Computed values

Within r2SCAN, Pd₃Au₂Ge (space group #65) is found to have an intensity reflection coefficient at 450 nm of 49 %, an intensity reflection coefficient at 550 nm of 57 %, an intensity reflection coefficient at 633 nm of 60 % and an intensity reflection coefficient at 650 nm of 60 %.

Within r2SCAN, Pt₂AuZn (space group #166) is found to have an intensity reflection coefficient at 450 nm of 49 %, an intensity reflection coefficient at 550 nm of 60 %, an intensity reflection coefficient at 633 nm of 68 % and an intensity reflection coefficient at 650 nm of 68 %.

Y₄MgAg₅ (space group #123) was studied in r2SCAN, where its intensity reflection coefficient at 450 nm equals 46 %, its intensity reflection coefficient at 550 nm equals 53 %, its intensity reflection coefficient at 633 nm equals 57 % and its intensity reflection coefficient at 650 nm equals 58 %.

Within r2SCAN, Zr₅Zn (space group #65) is found to have an intensity reflection coefficient at 450 nm of 56 %, an intensity reflection coefficient at 550 nm of 58 %, an intensity reflection coefficient at 633 nm of 62 % and an intensity reflection coefficient at 650 nm of 63 %.

Within r2SCAN, TiPd₈Al₂ (space group #12) is found to have an intensity reflection coefficient at 450 nm of 63 %, an intensity reflection coefficient at 550 nm of 66 %, an intensity reflection coefficient at 633 nm of 65 % and an intensity reflection coefficient at 650 nm of 64 %.

Hf5Ni2Pt (space group Ibam) was studied in r2SCAN, where its intensity reflection coefficient at 450 nm equals 48 %, its intensity reflection coefficient at 550 nm equals 53 %, its intensity reflection coefficient at 633 nm equals 58 % and its intensity reflection coefficient at 650 nm equals 58 %.

KCuCoSe₃ (space group #11) was studied in r2SCAN, where its intensity reflection coefficient at 450 nm equals 37 %, its intensity reflection coefficient at 550 nm equals 39 %, its intensity reflection coefficient at 633 nm equals 37 % and its intensity reflection coefficient at 650 nm equals 36 %.

Within r2SCAN, NiPdCu₄ (space group #123) is found to have an intensity reflection coefficient at 450 nm of 59 %, an intensity reflection coefficient at 550 nm of 64 %, an intensity reflection coefficient at 633 nm of 66 % and an intensity reflection coefficient at 650 nm of 67 %.

Within r2SCAN, LiYbS₂ (space group #166) is found to have an intensity reflection coefficient at 450 nm of 16 %, an intensity reflection coefficient at 550 nm of 14 %, an intensity reflection coefficient at 633 nm of 12 % and an intensity reflection coefficient at 650 nm of 13 %.

Within r2SCAN, SrAgIn₂ (space group #63) is found to have an intensity reflection coefficient at 450 nm of 60 %, an intensity reflection coefficient at 550 nm of 59 %, an intensity reflection coefficient at 633 nm of 58 % and an intensity reflection coefficient at 650 nm of 58 %.

ZrNiCuGa (space group #216) was studied in r2SCAN, where its intensity reflection coefficient at 450 nm equals 44 %, its intensity reflection coefficient at 550 nm equals 41 %, its intensity reflection coefficient at 633 nm equals 48 % and its intensity reflection coefficient at 650 nm equals 49 %.

Fe₆CoSi (space group #123) was studied in r2SCAN, where its intensity reflection coefficient at 450 nm equals 53 %, its intensity reflection coefficient at 550 nm equals 56 %, its intensity reflection coefficient at 633 nm equals 56 % and its intensity reflection coefficient at 650 nm equals 56 %.

Within r2SCAN, YCu8Ag3 (space group R3m) is found to have an intensity reflection coefficient at 450 nm of 56 %, an intensity reflection coefficient at 550 nm of 58 %, an intensity reflection coefficient at 633 nm of 65 % and an intensity reflection coefficient at 650 nm of 67 %.

Ti₂NbMo (space group #216) was studied in r2SCAN, where its intensity reflection coefficient at 450 nm equals 50 %, its intensity reflection coefficient at 550 nm equals 54 %, its intensity reflection coefficient at 633 nm equals 57 % and its intensity reflection coefficient at 650 nm equals 57 %.

Within r2SCAN, La₄IrPtAg₂ (space group #10) is found to have an intensity reflection coefficient at 450 nm of 37 %, an intensity reflection coefficient at 550 nm of 51 %, an intensity reflection coefficient at 633 nm of 68 % and an intensity reflection coefficient at 650 nm of 69 %.

Au₄Ga₂Sn (space group #65) was studied in r2SCAN, where its intensity reflection coefficient at 450 nm equals 73 %, its intensity reflection coefficient at 550 nm equals 74 %, its intensity reflection coefficient at 633 nm equals 79 % and its intensity reflection coefficient at 650 nm equals 79 %.

Ag₃PdF₈ (space group #166) was studied in r2SCAN, where its intensity reflection coefficient at 450 nm equals 14 %, its intensity reflection coefficient at 550 nm equals 19 %, its intensity reflection coefficient at 633 nm equals 17 % and its intensity reflection coefficient at 650 nm equals 20 %.

Within r2SCAN, Pd₂RhSn (space group #123) is found to have an intensity reflection coefficient at 450 nm of 59 %, an intensity reflection coefficient at 550 nm of 59 %, an intensity reflection coefficient at 633 nm of 61 % and an intensity reflection coefficient at 650 nm of 61 %.

Cu₂O (space group #11) was studied in r2SCAN, where its intensity reflection coefficient at 450 nm equals 34 %, its intensity reflection coefficient at 550 nm equals 30 %, its intensity reflection coefficient at 633 nm equals 31 % and its intensity reflection coefficient at 650 nm equals 31 %.

La₂YPd₄Ge₃ (space group #115) was studied in r2SCAN, where its intensity reflection coefficient at 450 nm equals 43 %, its intensity reflection coefficient at 550 nm equals 47 %, its intensity reflection coefficient at 633 nm equals 47 % and its intensity reflection coefficient at 650 nm equals 49 %.

Y₃Pt₄Ga₂ (space group #12) was studied in r2SCAN, where its intensity reflection coefficient at 450 nm equals 42 %, its intensity reflection coefficient at 550 nm equals 45 %, its intensity reflection coefficient at 633 nm equals 56 % and its intensity reflection coefficient at 650 nm equals 57 %.

YPd₁₂Sn₃ (space group #123) was studied in r2SCAN, where its intensity reflection coefficient at 450 nm equals 57 %, its intensity reflection coefficient at 550 nm equals 66 %, its intensity reflection coefficient at 633 nm equals 63 % and its intensity reflection coefficient at 650 nm equals 63 %.

Y₃Cu₅ (space group #63) was studied in r2SCAN, where its intensity reflection coefficient at 450 nm equals 46 %, its intensity reflection coefficient at 550 nm equals 63 %, its intensity reflection coefficient at 633 nm equals 71 % and its intensity reflection coefficient at 650 nm equals 72 %.

SrCaLa₂Te₄ (space group #10) was studied in r²SCAN+rVV10, where its intensity reflection coefficient at 450 nm equals 21 %, its intensity reflection coefficient at 550 nm equals 13 %, its intensity reflection coefficient at 633 nm equals 12 % and its intensity reflection coefficient at 650 nm equals 13 %.